Simulation summary

Cr2Ru2O11 (space group R-3c)
functional: r²SCAN+U+rVV10
unit cell volume (hexagonal axes): 1151 Å³
number of formula units Z: 6

H8N2IBr (space group #99)
functional: HSE06+D3
unit cell volume (12 atoms): 152.5 Å³

Ga4AsSb3 (space group Pmm2)
functional: DFT (LDA)
conventional cell volume: 210.9 Å³
number of atoms in the cell: 8

ZrAg4As3 (space group #6)
functional: r²SCAN+rVV10
volume of the unit cell: 1494 Å³
number of atoms in the cell: 80

SnGe2Si9 (space group #157)
functional: DFT-r2SCAN
volume of the unit cell: 258.9 Å³
number of atoms in the cell: 12

Pd3AuCu4Sn4 (space group #107)
functional: DFT-r2SCAN
conventional cell volume: 410.7 Å³
number of formula units Z: 2

CeSi (space group #62)
functional: BLYP
volume of the conventional unit cell: 199.8 Å³
number of formula units Z: 4

BeB3O5F (space group #1)
functional: DFT-PBE
conventional cell volume (Z = 1): 81.70 Å³

HgIn2Te4 (space group C2)
functional: PET-OMat-S (machine-learned potential)
unit cell volume (Z = 2): 524.7 Å³

Ir3Cd7 (space group #229)
functional: SevenNet-l3i5 (machine-learned potential)
volume of the unit cell (Z = 4): 855.8 Å³
volume per atom: 21.40 Å³

W2IrRh5 (space group #38)
functional: MS-B86bl
unit cell volume (16 atoms): 224.6 Å³
volume per atom: 14.04 Å³

orthorhombic CsPbBr3 (space group #62)
functional: DFT-r2SCAN
cell volume: 811.0 Å³
number of formula units Z: 4

ZrW2Mo2C5 (space group #156)
functional: DFT-PBEsol
unit cell volume (10 atoms): 106.9 Å³
volume per atom: 10.69 Å³

ZnSiN2 (space group #160)
functional: PET-MAD-S 1.6 (machine-learned potential)
unit cell volume (hexagonal axes, Z = 3): 125.3 Å³

WO2 (space group Pbca)
functional: DFT-PBEsol
unit cell volume (24 atoms): 263.0 Å³
volume per atom: 10.96 Å³

CdZn2S3 (space group P3m1)
functional: MACE-MPA-0 (machine-learned potential)
volume of the unit cell: 132.6 Å³
number of atoms in the cell: 6